Calculated properties

Crystal & Symmetry & Case & Functional & E$_{ads}$(N) from RPBE [eV] \\
\hline
MgMnGe & P4/nmm & (001) surface & RPBE & 0.94 \\